Calculated properties

## rhombohedral Nb3Ta4 (space group R-3m)
r2SCAN results
volume of the conventional unit cell (hexagonal axes, 21 atoms): 379.1 Å³
volume per atom: 18.05 Å³